{"compound": "(0001)-oriented LiMgO surface", "space_group": "P-3m1, No. 164", "method": "r2SCAN meta-GGA", "surface energy per unit area [J m-2]": 0.35}
{"compound": "KBaAs", "space_group": "F-43m", "method": "TASK", "remark": "doubtful", "orientationally averaged effective hole mass (harmonic average) [mₑ]": 1.498}